Calculations on Zn2NiO4 [P4122] with r2SCAN+U yield a unit cell volume (Z = 4) of 280.3 Å³ and a volume per atom of 10.01 Å³.

Calculations on Ca2Pd3In [R-3m] with r2SCAN+D3(BJ)-ATM yield a unit cell volume (hexagonal axes) of 359.9 Å³ and a number of atoms in the cell of 18.

With r2SCAN meta-GGA, we obtain for CuHgO(SO<sub>4</sub>) [C2/c] a volume of the conventional unit cell of 407.0 Å³ and a number of formula units Z of 4.

Calculations on UCuAs<sub>2</sub> [P4/nmm] with r2SCAN meta-GGA yield a unit cell volume (Z = 2) of 153.7 Å³.